Simulation summary

compound; space group; functional; result
Hg2LuGd; P4/mmm, no. 123; r²SCAN; "EFG asymmetry (Gd) 0.00; electric field gradient (EFG) V_zz at lutetium nuclei 3.23 ×10²¹ V/m²; EFG asymmetry (Lu) 0.00"
cesium (Cs); I41/amd, no. 141; r²SCAN; EFG asymmetry (Cs) 0.00
NiLiRb2Cl6; P-3m1, no. 164; r²SCAN+U+rVV10; "EFG asymmetry (Ni) 0.00; abs(C_Q) for Ni 0.211 MHz; highest Ni NQR frequency 0.105 MHz; electric field gradient (EFG) V_zz at chlorine nuclei 16.4 ×10²¹ V/m²; EFG asymmetry (Cl) 0.11; abs(C_Q) for Cl 32.5 MHz"
Au2SmSi2; I4/mmm, no. 139; r²SCAN; EFG asymmetry (Si) 0.00